Na3Cu2IrO6 [C2/m, #12] by r²SCAN+U -> field gradient Vzz (Cu) -16.6 ×10²¹ V/m², field gradient's asymmetry (Cu) 0.14, quadrupole coupling size (Cu) 88.5 MHz, highest NQR line (Cu) 44.4 MHz